Compound & Space group & Theory & Remark & Result \\
\hline
LaO2 & Fm-3m & MACE-MPA-0 (machine-learned potential) & doubtful: the cell is unstable against strain in DFT & elastic tensor component C11 95.56 GPa; elastic tensor component C12 115.0 GPa; elastic tensor component C44 33.01 GPa \\
Ga5AlN2Sb4 & P3m1 & PET-OMAD-S (machine-learned potential) & - & elastic tensor component C11 -92.28 GPa; elastic tensor component C12 221.0 GPa; elastic tensor component C13 39.20 GPa; elastic tensor component C33 134.5 GPa; elastic tensor component C44 13.74 GPa \\
V3Zn2 & I4/mmm & PET-MAD-S 1.6 (machine-learned potential) & - & elastic tensor component C11 261.1 GPa; elastic tensor component C12 77.13 GPa; elastic tensor component C13 119.5 GPa; elastic tensor component C33 275.1 GPa; elastic tensor component C44 66.72 GPa \\
Cs2KMnF6 & Fm-3m & HSE06+D3 & in the listed cell's axes, as a mean over any domains of the calculated I4/mmm structure & elastic tensor component C11 74.6 GPa; elastic tensor component C12 21.5 GPa; elastic tensor component C13 21.5 GPa; elastic tensor component C33 74.6 GPa; elastic tensor component C44 15.8 GPa; elastic tensor component C66 15.8 GPa \\
NaRhF6 & R-3 & SevenNet-0 (machine-learned potential) & - & elastic tensor component C11 -0.88 GPa; elastic tensor component C12 38.24 GPa; elastic tensor component C13 15.21 GPa; elastic tensor component C33 30.39 GPa; elastic tensor component C44 3.83 GPa \\
LuRbO2 & R-3m & PBEsol & doubtful: the cell is unstable against strain in DFT & elastic tensor component C11 162.6 GPa; elastic tensor component C12 40.66 GPa; elastic tensor component C13 20.11 GPa; elastic tensor component C33 248.6 GPa; elastic tensor component C44 -29.06 GPa \\
Pd2Ni3In3 & P-62m & MACE-MPA-0 (machine-learned potential) & - & elastic tensor component C11 88.87 GPa; elastic tensor component C12 142.7 GPa; elastic tensor component C13 94.13 GPa; elastic tensor component C33 93.04 GPa; elastic tensor component C44 48.34 GPa \\